At the r2SCAN level, orthorhombic PdMoNb6 (Cmmm) (at 3 GPa) shows an average volume per atom of 17.0 Å³ per atom.